Calculated properties

- CdI2-type rhodium ditelluride: r²SCAN+rVV10 Rh c-axis RMS displacement at 298 K 0.095 angstrom, rms vibrational amplitude of rhodium in a direction perpendicular to c at 298 K 0.092 angstrom, Te c-axis RMS displacement at 298 K 0.102 angstrom, rms vibrational amplitude of tellurium in a direction perpendicular to c at 298 K 0.095 angstrom